HSE06 with r²SCAN's spin-orbit shift predicts that an In2Se3-tet/zirconium nitride iodide van der Waals heterostructure has a theoretical bandgap of the bottom layer of 1.168 eV and a theoretical bandgap of the top layer of 1.504 eV.
HSE06 with r²SCAN's spin-orbit shift gives a phosphorene/platinum diselenide van der Waals heterostructure a theoretical bandgap of the bottom layer of 1.741 eV and a theoretical bandgap of the top layer of 1.554 eV.
HSE06 with r²SCAN's spin-orbit shift predicts that WSeS on MoS2 has a theoretical bandgap of the bottom layer of 2.07 eV and a theoretical bandgap of the top layer of 1.90 eV.
HSE06 with r²SCAN's spin-orbit shift predicts that a WSeTe/MoSSe van der Waals heterostructure has a theoretical bandgap of the bottom layer of 1.94 eV and a theoretical bandgap of the top layer of 1.49 eV.